Computed values

According to anisotropic Eliashberg theory in r²SCAN, Ni2BeSi (#225) has a Tc (anisotropic Eliashberg, r2SCAN) of 0.7 K. According to anisotropic Eliashberg theory in r²SCAN, Ba6RhPt2 (#58) has a Tc (anisotropic Eliashberg, r2SCAN) of 0.0 K.